First-principles data

Q: What does r2SCAN+rVV10 give for TlCeBr6 (R-3)?
A: The saturation magnetization is 0.041 T and the electron spin polarisation at εF is -17 %.

Task: estimate the DFT (r2SCAN) result for MnCu3Au4 (Pmma).
Answer: saturation magnetization 0.42 T and electron spin polarisation at εF -1 %

Q: What does DFT (r2SCAN) give for SnV2O6 (C2/m)?
A: The saturation magnetization is 0.23 T and the electron spin polarisation at εF is 100 %.

Q: What does r2SCAN+U give for CsHg2Np3Cl12 (C2/m)?
A: The saturation magnetization is 0.19 T and the electron spin polarisation at εF is 100 %.

Task: estimate the DFT (r2SCAN) result for V3CrFe2 (Cmmm).
Answer: saturation magnetization 0.18 T and electron spin polarisation at εF 23 %

Task: estimate the r2SCAN+rVV10 result for Cs2BaTa6O3Br15 (P-31c).
Answer: saturation magnetization 0.016 T and electron spin polarisation at εF -100 %

Q: What does DFT (r2SCAN) give for La4IrGe2 (C2/m)?
A: The saturation magnetization is 0.017 T and the electron spin polarisation at εF is 3 %.

Q: What does DFT (r2SCAN) give for CeFe2H6 (P6/mmm)?
A: The saturation magnetization is 0.89 T.

Q: What does r2SCAN+U give for CsCe2Br6 (P-31m)?
A: The saturation magnetization is 0.084 T.